DFT results

LaTiO2N (lanthanum titanium oxynitride) (space group Ima2) was studied in HSE, where its formation enthalpy equals -2.8 eV per atom.